DFT results

formula, symmetry, case, functional, result, measured
ZnSe, -, on the r2SCAN structure, hybrid DFT (HSE06), theoretical min. direct gap 2.42 eV, band gap = 2.7 eV (p-type)
CsMg4BiSb2, P4/mmm, -, hybrid DFT (HSE06), theoretical min. direct gap 1.57 eV; theoretical band-gap energy (incl. SOC) 0.88 eV; theoretical E_g^dir (with SOC) 1.25 eV, -